Simulation summary

## Hf2 Ni2 Pd1 (P4/mbm)
r²SCAN results
resistivity times mean free path along worst axis: 18.1 ×10⁻¹⁶ Ω m²

## Ag5 Zn3 (P4/mmm)
GGA-PBEsol results
calculated band gap: 0.00 eV

## ordered Sn0.5Ge0.5O2 (I41md), Al on the Sn site (AlSn), in the growth regime where the defect forms most readily
r2SCAN with HSE06 band edges results
remark: further charges may be stable
formation energy with Fermi level at valence band top (charge -1): 2.42 eV

## Au5 Ga1 Pd4 (C2/m)
r²SCAN results
nearest neighbours (Pd–Ga): 2.59 Å
nearest neighbours (Pd–Au): 2.73 Å
nearest neighbours (Au–Au): 2.79 Å

## Ba2PtH4 (I4/mmm)
PET-OMat-S (machine-learned potential) results
elastic constant C44: 5.31 GPa
Poisson's ratio (Hill average): 0.355
longitudinal speed of sound in a polycrystal: 2.804 km/s
transverse speed of sound in a polycrystal: 1.328 km/s
elastic Debye temperature: 169.9 K

## Sn5Se4Te (R-3m)
PET-MAD-S 1.6 (machine-learned potential) results
lowest optical phonon at the zone centre (negative if imaginary): -33.93 cm⁻¹

## film of monoclinic ZrO2(11-1) on V2O5(001)
r2SCAN+rVV10 results
work of separation: 0.52 J/m²
shortest distance across: 2.32 Å
interface dipole: -0.31 eV

## Al2O3 (Pbcn)
r²SCAN results
highest phonon frequency: 901 cm-1
highest longitudinal phonon frequency at gamma: 901 cm-1
mean phonon frequency: 494 cm-1
Debye temperature of the mean phonon frequency: 947 K
widest phonon gap: 0 cm-1
zero point energy: 91.8 meV/atom
experimental value: Al2O3 (α, R-3c): Debye temperature = 1035 K (low-temperature limit)